Computed values

Compound & Space group & System & experimental value & Method & Remark & Result \\
\hline
Fr2Rb2OAt2 & I4/mmm & - & - & r²SCAN+rVV10 & - & closest Fr–O contact distance 2.82 Å; closest Rb–O contact distance 2.86 Å; closest Rb–At contact distance 3.86 Å \\
Pr3Rh4Pb13 & Pm-3n & - & - & DFT (r2SCAN) & - & electric field gradient V_zz at Rh 2.36 ×10²¹ V/m²; EFG asymmetry parameter η at the Rh site 0.00 \\
fluorite-type SiO2 & Fm-3m & - & SiO2 (alpha, P3121): formation enthalpy = -910.94 kJ/mol (298 K) & hybrid DFT (HSE06) & - & E_f -1.6 eV/atom \\
cubic CdS(100) on top of MgGeAs2(001) & - & - & - & r²SCAN+rVV10 & - & work of separation 2.06 J m⁻²; shortest interfacial contact distance 2.37 Å \\
Ca3Th2PuN6 & C2/m & - & - & r²SCAN shifted to the HSE06 gap & - & computed absorption onset relative to the band gap 0.03 eV; direct absorption onset at α = 10 μm⁻¹ 2.39 eV; coefficient of direct absorption for 589 nm light 5.3 per μm; maximum theoretical PV efficiency for a 0.5-micrometer-thick absorber (direct absorption only) 23.2 % \\
Li2AgP4O12 & P-1 & - & - & DFT (r2SCAN) & - & average Bader charge of Li 0.92 e; average Bader charge of Ag 1.12 e; average Bader charge of P 3.88 e; average Bader charge of O -1.54 e \\
SrCa2Se3 & P-3m1 & - & - & hybrid DFT (HSE06) & - & computed bandgap 3.0 eV \\
β-Ga2O3/β-AlIn0.5Ga0.5O3, coherently strained to (−201)-oriented β-Ga2O3 & - & - & - & a dielectric-dependent hybrid + spin-orbit coupling & this method failed a lab check: barrier for holes & hole barrier from β-Ga2O3 into β-AlIn0.5Ga0.5O3 -0.217 eV \\
Cs2TiIBr4Cl & I4mm & - & - & r²SCAN+D3(BJ)-ATM & - & E_f -1.9 eV/atom \\
ScPt7Si2 & I4/mmm & - & - & DFT (r2SCAN) & - & optical absorption per unit volume of a small spherical particle in water between 400 and 700 nm 11 μm²/μm³; optical absorption per unit volume of a small spherical particle in water between 700 and 1350 nm 5.0 μm²/μm³ \\
NbCrC2 & R-3m & j: 0.35, double counting: fixed, bands: pbesol, kelvin: 600 & - & PBEsol+DMFT at 600 K with J = 0.35 eV and a fixed double counting & - & magnetic-ion character at the poorer band edge in DMFT, set to 0 if gapless or if a wide band determines the gap 0.00 % \\
Rb2SnTe5 & I4/mcm & - & - & r²SCAN+rVV10 & - & electric field gradient V_zz at Sn -3.51 ×10²¹ V/m²; EFG asymmetry parameter η at the Sn site 0.01 \\
Ce2PbAt2 & P-3m1 & - & - & hybrid DFT (HSE06) & - & computed electronic band gap of a single layer 0.61 eV \\
Rb6AlSb3 & P21/m & - & - & r²SCAN+rVV10 & - & effective mass of holes at 7° to the ab-plane normal 1.1 mₑ; hole effective mass along b 2.3 mₑ; m_h at 7° to [100] 2.4 mₑ \\
AgRuO4 & P-1 & - & - & DFT (r2SCAN) & - & electron density-of-states effective mass 5.7 mₑ; 300 K effective density of conduction-band states N_C 3.4e+20 cm⁻³; separation between the lowest conduction band and the next one of the same spin 0.19 eV; m_h* 1.5 mₑ; valence-band density-of-states effective mass 4.7 mₑ; 300 K effective density of valence-band states N_V 2.5e+20 cm⁻³ \\
Ce2VO2Se2 & C2/m & - & - & r²SCAN shifted to the HSE06 gap & - & long-wavelength refractive index 2.51; high-frequency relative permittivity 6.32; RI at 589 nm 2.92; birefringence Δn at long wavelengths 0.057; birefringence Δn at 589 nm 0.283; direct absorption onset at α = 1 μm⁻¹ 2.13 eV \\
Zr6FeSb2 & P-62m & - & - & r²SCAN-L & - & density of states within about 0.2 eV of the Fermi energy 1.026 states/eV per atom \\
Au(111) coating on O-ended delafossite-type PdCoO2(0001) & - & - & - & r²SCAN+rVV10 & - & work of separation 1.74 J m⁻²; work of adhesion (capped at twice the metal surface energy) 1.74 J m⁻²; vertical distance across the interface 2.28 Å \\
Hf3GeO8 & I-42m & neutral Hf vacancy defect, 4d site (0, 0.5, 0.25), under Hf-rich conditions & - & DFT (r2SCAN) & - & ΔE_f 16.2 eV \\
Zr3AlN & Cmcm & [001] axis strained uniaxially by -1.5% & - & hybrid DFT (HSE06) & - & volume 17 Å³ per atom \\
BaSrMgNbO6 & F-43m & - & - & DFT (r2SCAN) & - & magnetic moment per atom 0.1 μ_B/atom \\
AsS & Pbcn & Br on S's site, site 8d at 0.13 0.12 0.45, in the growth that favours it most & - & r²SCAN+rVV10 with HSE06 band edges & - & midgap formation energy 1.12 eV \\
FeCoPt & Imm2 & - & - & DFT (r2SCAN) & - & density of states at the Fermi level with spin-orbit coupling 0.47 per eV per atom; cohesion energy calculated with SO coupling 4.99 eV/atom \\
SnWF5 & C2/c & - & - & r²SCAN+U & - & electron density-of-states effective mass 1.1 mₑ; 300 K effective density of conduction-band states N_C 3e+19 cm⁻³; separation between the lowest conduction band and the next one of the same spin 0.00 eV; m_h* 6.9 mₑ; valence-band density-of-states effective mass 5.7 mₑ; 300 K effective density of valence-band states N_V 3.5e+20 cm⁻³ \\
C8H24Cl2N2Si4 & P21/c & - & - & r²SCAN+rVV10 & - & C 2p electron count per atom (filled states) 3.7; carbon 2p band centre (filled states only, valence band top at zero) -3.56 eV; Cl 3p electron count per atom (filled states) 5.4; chlorine 3p band centre (filled states only, valence band top at zero) -2.07 eV \\
ScMgRu4Ga2 & P4/mmm & - & - & DFT (r2SCAN) & - & volume 14 Å³ per atom \\
C6H2Br2N2O & P212121 & at p = 3 GPa & - & rVV10 & - & lowest zone-centre optic mode frequency (negative when imaginary) 24.22 cm^-1 \\
α-Zn2V2O7 & C2/c & mobile holes (h⁺) & - & HSE06 + spin-orbit coupling & - & highest power factor normalised by the relaxation time at room temperature 10 ×10¹⁰ W/(m K² s); highest power factor normalised by the relaxation time at 600 K 18 ×10¹⁰ W/(m K² s); highest power factor normalised by the relaxation time at 900 K 20 ×10¹⁰ W/(m K² s) \\
CuIn2AsTe2 & I-4m2 & at T = 300 K & - & r²SCAN+rVV10 & - & single-grain lattice thermal conductivity κ_l (a axis, 100 nm grain) 4.8 W/(m·K); κ_L along b in a single 100 nm grain 4.8 W/(m·K); κ_L ∥ c (within one 100 nm grain) 2.7 W/(m·K) \\
C3F4 & Pbcn & - & - & r²SCAN+rVV10 & - & modulus of rigidity 10 GPa; E-modulus 25 GPa \\
CsTiI3 & C2/c & - & - & r²SCAN+U+rVV10 & - & hull distance 0.0 meV/atom; ρ 4.68 g/cc; formation enthalpy with spin-orbit coupling -1.349 eV/atom \\
ordered Sr1.25Ca0.75MnFeO6 & Cm & - & - & hybrid DFT (HSE06) & - & computed bandgap 0.0 eV \\